When Ca4RhPd3 (space group P4/mmm, tetragonal) is calculated with DFT (r2SCAN), the reflectance at 450 nm is 53 %, the reflectance at 550 nm is 63 %, the reflectance at 633 nm is 71 % and the reflectance at 650 nm is 72 %.
We ran r2SCAN+rVV10 on Ca3SbP (space group Pnma, orthorhombic) (evaluated at temperature T = 300 K) and found that its frequency at 50% cumulative lattice thermal conductivity for 100 nm grains is 126 cm⁻¹ and its frequency at 90% cumulative lattice thermal conductivity for 100 nm grains is 245 cm⁻¹.
When AlPSe (space group P2_1/m, monoclinic) is calculated with r2SCAN+D3(BJ), the heat of formation is -0.6 eV atom⁻¹.
When the ordered CdSe0.2S0.8 (01-120) surface (space group R3m, rhombohedral) is calculated with r2SCAN+rVV10, the surface χ (semilocal DFT) is 4.82 eV and the surface ionization potential (semilocal DFT) is 5.98 eV.